First-principles data

[r²SCAN] stack with a mixed oxide of gallium (50%) and yttrium (50%) between amorphous SiO₂ and amorphous HfO₂ (remark: a learned potential made the glass): ΔVt = -0.249 V, added thickness = 2.28 Å, formation energy E_f per cation (crystalline oxide reference) = 0.092 eV
[r²SCAN] amorphous SiO₂/largely crystalline HfO₂ with a layer of Ti-Ce oxide containing 75% Ti and 25% Ce (remark: a learned potential made the glass): ΔVt = -0.278 V, added thickness = 2.572 Å, formation energy E_f per cation (crystalline oxide reference) = 0.247 eV